CeOs4P12 (Im-3) was studied in DFT (r2SCAN), where its magnetic moment per atom equals 0.00 μ_B/atom. Co2Pd3Fe (Pmm2) (uniaxial strain ∥ [001]: -1.5%) was studied in DFT (PBEsol), where its magnetic moment per atom equals 1.27 μ_B/atom. HgCd3Te4 (I-42m) was studied in r²SCAN+rVV10, where its magnetic moment per atom equals 0.00 μ_B/atom. Within DFT (r2SCAN), Sr3Cr2S8 (R-3m) is found to have a magnetic moment per atom of 0.15 μ_B/atom.